According to DFT (r2SCAN), CGeSi4 (Cm) has a conventional cell volume of 201.3 Å³ and a number of atoms in the cell of 12.
According to r²SCAN+rVV10, TlMgAsO4·6H2O (Pmn2_1) has a conventional cell volume of 479.0 Å³, a number of formula units Z of 2 and a volume per atom of 9.580 Å³.
According to r²SCAN+U, ScAl2MoO6 (P-3m1) has a conventional cell volume (Z = 1) of 104.6 Å³.
At the DFT (PBEsol) level, Ba4MgIn (P4/mmm) shows a conventional cell volume of 270.4 Å³ and a number of formula units Z of 1.
At the DFT (r2SCAN) level, wolframite-type ScTaO4 (P2/c) shows a conventional cell volume of 139.8 Å³, a number of formula units Z of 2 and a volume per atom of 11.65 Å³.
According to r²SCAN+rVV10, ZrSnMo2S6 (P6322) has a conventional cell volume of 416.8 Å³, a number of formula units Z of 2 and a volume per atom of 20.84 Å³.
According to DFT (r2SCAN), laffittite (AgHgAsS3) has a conventional cell volume (24 atoms) of 544.1 Å³ and a volume per atom of 22.67 Å³.
At the DFT (PBE) level, Pr2Ni2Cd (P4/mbm) shows a conventional cell volume of 220.6 Å³, a number of atoms in the cell of 10 and a volume per atom of 22.06 Å³.
According to DFT (PBEsol), CdPbTe2 (R3m) has a conventional cell volume (hexagonal axes) of 475.8 Å³, a number of formula units Z of 3 and a volume per atom of 39.65 Å³.
According to MACE-MPA-0 (machine-learned potential), Cs3Tl2GaO6 (C2/m) has a conventional cell volume of 426.5 Å³ and a number of atoms in the cell of 24.
According to DFT (PBE), KAgO (F-43m) has a conventional cell volume (Z = 4) of 231.2 Å³.
According to DFT (PBE), VSiC2 (P-4m2) has a conventional cell volume (Z = 1) of 44.72 Å³.
According to PET-OMat-S (machine-learned potential), RhCo2Ni2Al5 (P4/mmm) has a conventional cell volume (10 atoms) of 121.8 Å³.
At the DFT (LDA) level, NbCr3Al2C2 (P3m1) shows a conventional cell volume of 91.75 Å³ and a number of atoms in the cell of 8.
According to WC, Hf2InAl (I-4m2) has a conventional cell volume of 160.1 Å³, a number of atoms in the cell of 8 and a volume per atom of 20.02 Å³.
At the r²SCAN+SOC level, La2GaSi3 (C2) shows a conventional cell volume (Z = 2) of 266.1 Å³.